Formula  Space group  Case  Theory  Remark  Result
MgNiZn3  P1  -  r²SCAN  -  minimum nickel–zinc bond distance d_min 2.39 Å; first-neighbor distance r(Zn–Zn) 2.44 Å; minimum magnesium–nickel bond distance d_min 2.65 Å; minimum magnesium–zinc bond distance d_min 2.67 Å
monoclinic Y₂OS₂  P2₁/c  N-on-S substitution (NS), on the 4e position, fractional coordinates 0.42, 0.22, 0.47  r2SCAN with HSE06 band edges  -  ε(2+/3+) − Ev 0.11 eV; Ec − ε(2+/3+) 3.48 eV; ε(+/2+) − Ev 0.54 eV; Ec − ε(+/2+) 3.04 eV; ε(−/+) − Ev 1.49 eV; Ec − ε(−/+) 2.09 eV
film of YZn(110) on Nb(110)  -  -  r2SCAN+rVV10  -  work of separation (WoS) 2.99 J m-2; shortest nearest-neighbour distance across the interface 2.65 Å; Φ(YZn) − Φ(Nb) -1.02 eV
tetragonal AuPd₃Y₂Si₄  P4̄m2  -  r²SCAN  -  ρλ figure of merit along the worst transport axis 21.0 ×10⁻¹⁶ Ω m²
tetragonal Ag₃Hf₂  P4/nmm  -  r²SCAN  -  Hf 5d partial density of states at the Fermi level per eV per Hf atom 0.42; Ag 4d partial density of states at the Fermi level per eV per Ag atom 0.022
tetragonal Al₄GaCu₃Ca₂  P4̄m2  -  r²SCAN  -  average net Bader charge per Ca atom 1.37 e; average net Bader charge per Cu atom -1.82 e; average net Bader charge per Ga atom -1.32 e; average net Bader charge per Al atom 1.01 e
tetragonal ordered In₀.₅Ga₀.₅Se  I4/mcm  same cell size and shape as InGaTe₂  LDA  without LO-TO splitting  ω_max(Γ) 252 cm⁻¹
monoclinic HfGdF₇  P2₁  -  r²SCAN  -  magnetic moment 0.00 μB/atom
monoclinic Ga₂Zn₂Au₃  C2/m  -  r²SCAN  -  average net Bader charge per Au atom -0.77 e; average net Bader charge per Zn atom 0.53 e; average net Bader charge per Ga atom 0.63 e
tetragonal MgCaSe₂  P4/mmm  -  r2SCAN+rVV10  -  theoretical density 3.97 g/cc; cohesive energy Ec 4.20 eV/atom
cubic RuTaLiSi  F4̄3m  -  r2SCAN shifted to the HSE06 gap  -  direct contribution to the absorption coefficient at 589 nm 0.00 per μm; theoretical maximum power conversion efficiency of a 0.5 μm thick solar cell from direct absorption 7.1 %
monoclinic ZnHg₂CdS₄  C2  -  HSE06  -  calculated E_gap 1.44 eV
triclinic MnLiNa₂Cl₆  P1  -  r2SCAN+U  -  spontaneous magnetization 0.21 T
monoclinic Ga₂Pt₂NbTa  Pm  -  r2SCAN shifted to the HSE06 gap  -  RI (long-wavelength limit) 4.32; high-frequency dielectric constant ε∞ 18.7; optical constant n at 589 nm 5.48; birefringence in the long-wavelength limit 0.002; birefringence (λ = 589 nm) 0.042; photon energy at which the direct absorption coefficient reaches 1 μm⁻¹ 1.32 eV
tetragonal CoMgSb  P4/nmm  -  r²SCAN  -  stiffness coefficient c11 159 GPa; stiffness coefficient c12 35.2 GPa; stiffness coefficient c13 41.6 GPa; stiffness coefficient c33 160 GPa; stiffness coefficient c44 31.6 GPa; stiffness coefficient c66 46.0 GPa
orthorhombic GaZnCu  Pnma  -  r²SCAN  -  bare intraband plasma frequency ħω_p 7.35 eV; unscreened plasma energy (minimum over polarisation directions) 6.68 eV; lowest plasmon energy ħω_pl 13.92 eV; −Re(ε)/Im(ε) at a wavelength of 633 nm 0.76; solar absorptance αs (opaque) 26 %; daylight transmittance of a 10 nm film 22 %